[DFT-r2SCAN] BaB4O7 (barium tetraborate) (space group Pnma): elastic constant (C44) = 133 GPa, elastic constant (C55) = 125 GPa, elastic constant (C66) = 142 GPa
[DFT-r2SCAN] Ca2IrH5 (space group I4mm): elastic constant (C11) = 103 GPa, elastic constant (C12) = 36.6 GPa, elastic constant (C13) = 26.9 GPa, elastic constant (C33) = 117 GPa, elastic constant (C44) = 37.1 GPa, elastic constant (C66) = 51.4 GPa
[DFT-r2SCAN] CsRbCO3 (space group C2/c): elastic constant (C46) = -1.5 GPa
[DFT-r2SCAN] jadeite (NaAlSi2O6) (space group C2/c): elastic constant (C11) = 255 GPa, elastic constant (C12) = 79.1 GPa, elastic constant (C13) = 64.2 GPa, elastic constant (C22) = 258 GPa, elastic constant (C23) = 85.8 GPa, elastic constant (C33) = 302 GPa
[DFT-r2SCAN] Mg2In (space group Immm): elastic constant (C44) = 16.9 GPa, elastic constant (C55) = 18.3 GPa, elastic constant (C66) = 13.9 GPa
[DFT-r2SCAN] Ga3AlN4 (space group Pm): elastic constant (C11) = 404 GPa, elastic constant (C12) = 96.6 GPa, elastic constant (C13) = 96.9 GPa, elastic constant (C22) = 374 GPa, elastic constant (C23) = 134 GPa, elastic constant (C33) = 373 GPa
[r²SCAN+rVV10] La8GaSb5 (space group I-4): elastic constant (C16) = 0.6 GPa
[r²SCAN+rVV10] TiTeSe (space group P2/m): elastic constant (C46) = 4.1 GPa
[DFT-r2SCAN] Cu4S2Cl5 (space group P-1): elastic constant (C24) = 12.9 GPa, elastic constant (C25) = 5.3 GPa, elastic constant (C26) = 9.0 GPa, elastic constant (C34) = 18.1 GPa, elastic constant (C35) = 8.4 GPa, elastic constant (C36) = 4.4 GPa
[r²SCAN+rVV10] C6H9N3O5S (space group Cc): elastic constant (C44) = 6.8 GPa, elastic constant (C55) = 4.9 GPa, elastic constant (C66) = 6.7 GPa, elastic constant (C15) = -0.7 GPa, elastic constant (C25) = 1.4 GPa, elastic constant (C35) = 2.3 GPa
[DFT-r2SCAN] Sc6InS4 (space group Cmcm): elastic constant (C44) = 44.4 GPa, elastic constant (C55) = 54.1 GPa, elastic constant (C66) = 81.7 GPa
[r²SCAN+rVV10] TeO3 (tellurium(VI) oxide) (space group C2/m): elastic constant (C11) = 231 GPa, elastic constant (C12) = 123 GPa, elastic constant (C13) = 9.4 GPa, elastic constant (C22) = 234 GPa, elastic constant (C23) = 7.6 GPa, elastic constant (C33) = 39.2 GPa
[DFT-r2SCAN] Sr2CaPt7B2 (space group R-3m): elastic constant (C11) = 254 GPa, elastic constant (C12) = 98.4 GPa, elastic constant (C13) = 85.4 GPa, elastic constant (C33) = 248 GPa, elastic constant (C44) = 49.1 GPa, elastic constant (C14) = 7.9 GPa
[DFT-r2SCAN] La3Zn2Si4 (space group C2/m): elastic constant (C44) = 72.8 GPa, elastic constant (C55) = 56.8 GPa, elastic constant (C66) = 70.7 GPa, elastic constant (C15) = -18.5 GPa, elastic constant (C25) = 2.4 GPa, elastic constant (C35) = -12.1 GPa
[r²SCAN+rVV10] C4H5LiO2 (space group C2/c): elastic constant (C46) = 2.2 GPa
[DFT-r2SCAN] Ca2InS4 (space group P-1): elastic constant (C45) = -0.1 GPa, elastic constant (C46) = -0.8 GPa, elastic constant (C56) = 0.3 GPa